DFT results

compound  space group  system  theory  result
Cs3 P1 S7 Sn1  No. 2  -  r2SCAN+rVV10  electron density of states mass 1.9 m_e; effective density of conduction states at 300 K 6.3e+19 per cm³; distance to the next conduction band 0.26 eV; hole mass 8.6 m_e; hole density of states mass 6.5 m_e; effective density of valence states at 300 K 4.1e+20 per cm³
O1 Sc1 Ti1  No. 164  -  r2SCAN meta-GGA  computed band gap 0.00 eV
Ca2 Hf1 O4  No. 55  -  r2SCAN meta-GGA  specific heat at 300 K 0.441 J/(g K)
Cd1 Ge1 O5 Pt1  No. 15  Co_Pt, chemical potential limit: equilibrium with host decomposition phases  r2SCAN with HSE06 band edges  formation energy with Fermi level in mid gap -0.17 eV